Calculated properties

Task: estimate the r²SCAN result for the (131) surface of Sc6SiTe5 (C2/m) (ending in Sc over Sc4SiTe5).
Answer: work function 3.43 eV

Q: What does GAM give for Te_I in a sheet of CdI2 (1 in 24)?
A: The work function is 5.92 eV.

Q: What does r²SCAN give for the (100) face of CaPdIn (Pnma, no. 62) (Ca-terminated, with In beneath)?
A: The work function is 2.70 eV.

Task: estimate the r²SCAN result for the (11-20) surface of La6RhCo2 (P-31m) (3.5 Å film).
Answer: work function 2.78 eV

Q: What does r²SCAN give for the (10-10) face of Nb2FeAl3 (P6_3/mmc, no. 194)?
A: The work function is 4.13 eV.

Q: What does r²SCAN give for the (041) face of LaRuB4 (Pbam, no. 55)?
A: The work function is 3.58 eV.

Task: estimate the r²SCAN result for the (01-12) face of Mg2Ni3Rh (R-3m, no. 166) (terminated by half a plane of Ni, with Mg beneath).
Answer: work function 4.12 eV

Task: estimate the r²SCAN result for the (110) surface of V6MnGa (Pm-3) (ending in half a plane of V over 2 V and MnGa).
Answer: work function 4.00 eV

Task: estimate the HSE result for the (100) face of FeRhCu2 (I-4m2, no. 119) (7.3 Å film).
Answer: work function 4.32 eV

Task: estimate the EV93 result for the (110) face of La8Zn (I4/mmm, no. 139) (22.6 Å film).
Answer: work function 2.49 eV

Q: What does r²SCAN give for the (010) face of Na4AuTl (Fmmm, no. 69) (terminated by half a plane of Na2Tl2, with 3 Na beneath)?
A: The work function is 2.80 eV.

Task: estimate the WC result for the (110) face of ZnAl3 (P4/mmm, no. 123) (4.0 Å film).
Answer: work function 4.40 eV